{"compound": "CuGa5O8", "space_group": "F-43m, no. 216", "method": "HSE06", "theoretical band gap [eV]": 0.34}
{"compound": "FeCo7", "space_group": "Fmmm, no. 69", "method": "MEAM (force field)", "elastic Debye temperature [K]": 454.3}
{"compound": "TaNi5Cu2", "space_group": "I4/mmm, no. 139", "method": "r2SCAN", "electrons per atom (filled shells, Ta 5d)": 4.1, "band centre from the Fermi level (filled shells, Ta 5d) [eV]": -3.56, "electrons per atom (filled shells, Ni 3d)": 8.9, "band centre from the Fermi level (filled shells, Ni 3d) [eV]": -2.02, "electrons per atom (filled shells, Cu 3d)": 9.8, "band centre from the Fermi level (filled shells, Cu 3d) [eV]": -2.89}
{"compound": "Zn5Te4S", "space_group": "Imm2", "method": "r2SCAN+rVV10", "electron mass (along a) [m_e]": 0.15, "electron mass (along c) [m_e]": 0.15, "electron mass (along b) [m_e]": 0.16}
{"compound": "BaSrLa2Au8", "space_group": "Immm, no. 71", "method": "r2SCAN", "formation energy [eV per atom]": -0.84}
{"compound": "K2CdO2", "space_group": "Pbcn, no. 60", "system": "Ho substitutional on Cd (Ho_Cd), in the growth limit that most favours this defect", "method": "r2SCAN with HSE06 band edges", "formation energy with Fermi level in mid gap [eV]": 0.37}
{"compound": "ZnZrNb2O8", "space_group": "P2, no. 3", "system": "Ti substitutional on Nb (Ti_Nb), Wyckoff position 1c at (0.5, 0.52, 0)", "method": "r2SCAN with HSE06 band edges", "zero phonon line (electron capture at charge 0) [eV]": 3.87, "relaxation energy (electron capture at charge 0) [eV]": 0.95, "mean phonon energy (electron capture at charge 0) [meV]": 60, "lower bound on the Huang Rhys factor (electron capture at charge 0)": 15.7, "classical barrier to nonradiative capture (electron capture at charge 0) [eV]": 2.25, "emission peak if radiative (electron capture at charge 0) [eV]": 2.92}
{"compound": "Y6Zn23", "space_group": "Fm-3m, no. 225", "method": "r2SCAN", "electrons outside the atoms per formula unit": 0.43}
{"compound": "Fr2LiEuAt6", "space_group": "Fm-3m", "method": "r2SCAN+rVV10", "volume [Å³ per atom]": 46.8}
{"compound": "Sr3Cu3(PO4)4", "space_group": "P21/c", "system": "P 2p3/2 core level", "method": "HSE06", "binding energy from the valence band top [eV]": 130.21}
{"compound": "In2Ga4O9", "space_group": "P-3c1, no. 165", "system": "(0001) face", "method": "r2SCAN", "surface energy [J/m²]": 1.17}
{"compound": "Cs2Au2SnS4", "space_group": "Fddd, no. 70", "system": "conduction electrons", "method": "HSE06 + SOC", "highest power factor over relaxation time (300 K) [×10¹⁰ W/(m K² s)]": 5.0, "highest power factor over relaxation time (600 K) [×10¹⁰ W/(m K² s)]": 10, "highest power factor over relaxation time (900 K) [×10¹⁰ W/(m K² s)]": 15}